When VPd in Pnma, No. 62 is calculated with r2SCAN, the unit cell volume (Z = 8) is 223.1 Å³.

When triniobium germanide in P42/n, No. 86 is calculated with r2SCAN, the unit cell volume (Z = 8) is 559.7 Å³ and the volume per atom is 17.49 Å³.

When Rb4Al5In in Imm2, No. 44 is calculated with r2SCAN, the unit cell volume is 664.9 Å³, the number of formula units Z is 2 and the volume per atom is 33.24 Å³.

We ran HSE06+D3 on HfSnPtSe6 in Cm, No. 8 and found that its unit cell volume is 442.7 Å³, its number of atoms in the cell is 18 and its volume per atom is 24.60 Å³.

We ran r²SCAN+U on KCr3O8 in C2/m, No. 12 and found that its unit cell volume (24 atoms) is 355.4 Å³.

When Ti3GaN in Cmcm, No. 63 is calculated with HSE06, the unit cell volume (Z = 4) is 268.3 Å³.

When Pb2BiTaO6 in P4/mmm, No. 123 is calculated with PBEsol, the unit cell volume (10 atoms) is 150.1 Å³.

When Sc3HfIr12 in P4/mmm is calculated with r2SCAN, the unit cell volume is 241.8 Å³ and the number of formula units Z is 1.